Simulation summary

Cs$_{3}$PoF$_{8}$ [I$\bar{4}$2m] | DFT-r2SCAN | states at Fermi level with spin-orbit coupling 0.04 per eV per atom
Hf$_{2}$Co$_{3}$Ge [P6$_{3}$/mmc] | MACE-MPA-0 (machine-learned potential) | volume 14.1 Å³ per atom